Calculated properties

When rhombohedral Ba2AuO2Br in R-3m, rhombohedral is calculated with r2SCAN+rVV10, the unit cell volume (hexagonal axes, 18 atoms) is 478.4 Å³.
We ran r2SCAN meta-GGA on trigonal TiVC in P3m1, trigonal and found that its conventional cell volume is 35.64 Å³ and its number of formula units Z is 1.
When Mo9PtNiCu in P4mm is calculated with GGA-PBEsol, the conventional cell volume (12 atoms) is 174.0 Å³.
We ran GGA-PBE on W2Ni3Si Laves phase and found that its unit cell volume is 147.5 Å³ and its number of formula units Z is 2.
When Cd4HgTe5 in Imm2 is calculated with PBE+D3, the unit cell volume is 700.5 Å³ and the number of formula units Z is 2.
When zinc-blende CaO is calculated with MACE-MPA-0+D3(BJ) (machine-learned potential), the volume of the unit cell (8 atoms) is 143.9 Å³.
We ran GGA-PBEsol on tetragonal GeSc2Te4 in I-4m2, tetragonal and found that its volume of the unit cell (14 atoms) is 391.1 Å³.
When RhPb2 in I4/mcm is calculated with GGA-PBE, the cell volume is 274.6 Å³ and the number of formula units Z is 4.
When triclinic Cd2CoC10N4O8H14Cl4 in P-1, triclinic is calculated with HSE06 hybrid DFT, the unit cell volume is 553.5 Å³ and the number of formula units Z is 1.
We ran GGA-PBE on c-In2O3 and found that its unit cell volume is 1088 Å³ and its number of formula units Z is 16.
We ran AM05 on rhombohedral Cd2SeTe in R3m, rhombohedral and found that its cell volume (hexagonal axes) is 380.6 Å³ and its number of formula units Z is 3.
We ran PBEsol+U+D4 on trigonal MgZnO2 in P-3m1, trigonal and found that its conventional cell volume is 113.1 Å³ and its number of atoms in the cell is 12.
We ran PET-OMat-S (machine-learned potential) on monoclinic BaSnN2C2S2Cl2 in Pm, monoclinic and found that its unit-cell volume is 236.4 Å³ and its number of atoms in the cell is 10.
When tetragonal Mn2Fe5In in I4/mmm, tetragonal is calculated with GGA-PBEsol, the unit cell volume (16 atoms) is 188.7 Å³.
We ran GGA-PBEsol on tetragonal SrPbTi2O6 in P4/mmm, tetragonal and found that its unit cell volume is 119.1 Å³ and its number of atoms in the cell is 10.
We ran r2SCAN+U on trigonal Sc4V2O9 in P-3c1, trigonal and found that its volume of the conventional unit cell is 335.7 Å³ and its number of atoms in the cell is 30.
When monoclinic HgPdBr4 in P2_1/c, monoclinic is calculated with r2SCAN+rVV10, the unit cell volume (12 atoms) is 332.0 Å³.
When hexagonal close-packed Ru is calculated with GGA-PBE, the volume of the unit cell is 27.62 Å³, the number of atoms in the cell is 2 and the volume per atom is 13.81 Å³.
We ran GGA-PBEsol on tetragonal VCr2Mn in I4/mmm, tetragonal and found that its conventional cell volume (16 atoms) is 180.7 Å³.
When rhombohedral Sr2AgO2I in R-3m, rhombohedral is calculated with GGA-PBEsol, the volume of the unit cell (hexagonal axes) is 435.7 Å³ and the number of atoms in the cell is 18.
We ran PET-OMAD-S (machine-learned potential) on HfTi2B6 in R-3m and found that its volume of the unit cell (hexagonal axes, 27 atoms) is 240.2 Å³ and its volume per atom is 8.896 Å³.
When cubic Sr6N2BiSb in Fm-3m, cubic is calculated with GGA-PBE, the unit cell volume (Z = 4) is 1149 Å³.
We ran r2SCAN+rVV10 on monoclinic RbCrCl3 in P2_1/c, monoclinic and found that its unit cell volume (20 atoms) is 512.0 Å³.
We ran DFT-LDA on RbAu2PSe4 in I222 (remark: doubtful: it relaxed to a cell whose proportions differ from the given one's by over 8%) and found that its unit cell volume (16 atoms) is 417.6 Å³.